Calculated properties

trigonal PuMg₂Bi₂ (P3̄m1, No. 164); r2SCAN+rVV10; on-site magnetic moment m_Pu 5.53 Bohr magnetons; on-site magnetic moment m_Bi -0.04 Bohr magnetons